Simulation summary

Calculations on monoclinic ScInS3 (P2/m) with HSE06 hybrid DFT yield a S-site bond distance averaged over the first neighbor shell of 2.454 angstrom.